Ru2I5Cl (Amm2, #38) was studied in r2SCAN+rVV10, where its EFG Vzz (Ru) equals 14.3 ×10²¹ V/m², its EFG asymmetry (Ru) equals 0.11, its unsigned quadrupole coupling constant (QCC) of Ru equals 160 MHz, its Ru NQR frequency ν_NQR (highest line) equals 47.8 MHz, its EFG Vzz (Cl) equals -20.0 ×10²¹ V/m² and its EFG asymmetry (Cl) equals 0.05.